DFT results

Calculations on TlGaTeS in #160 with PBEsol+D3(BJ)-ATM yield a volume of the conventional unit cell (hexagonal axes, 12 atoms) of 311.7 Å³. Calculations on K2TaNbO6 in Fm-3m with DFT-PBE yield a volume of the conventional unit cell of 522.0 Å³ and a number of formula units Z of 4. Calculations on IrP₂ in #14 with DFT-PBEsol yield a volume of the conventional unit cell of 180.9 Å³ and a number of atoms in the cell of 12. Calculations on LaRhPdP₂ in #129 with DFT-r2SCAN yield a volume of the conventional unit cell (10 atoms) of 174.7 Å³. With DFT-r2SCAN, we obtain for YbZrO₃ in #62 a volume of the conventional unit cell of 257.4 Å³ and a number of formula units Z of 4. With DFT-r2SCAN, we obtain for NaZn2AlSe4 in I-42m a volume of the conventional unit cell of 391.7 Å³, a number of formula units Z of 2 and a volume per atom of 24.48 Å³. Calculations on InN in #187 with TPSS yield a volume of the conventional unit cell (2 atoms) of 26.68 Å³. Calculations on Sr₂ZnO₂I₂ in #139 with r²SCAN+D3(BJ) yield a volume of the conventional unit cell (14 atoms) of 326.8 Å³. With SevenNet-0 (machine-learned potential), we obtain for Au₂Sn in #140 a volume of the conventional unit cell (Z = 4) of 263.3 Å³. With r²SCAN+D4, we obtain for ZrNI in #166 a volume of the conventional unit cell (hexagonal axes, 18 atoms) of 383.6 Å³ and a volume per atom of 21.31 Å³. With DFT-PBE, we obtain for MoGeSi in #107 a volume of the conventional unit cell of 86.78 Å³, a number of atoms in the cell of 6 and a volume per atom of 14.46 Å³. With rVV10, we obtain for Hf₃ZrSeTe₇ in #8 a volume of the conventional unit cell (24 atoms) of 739.3 Å³.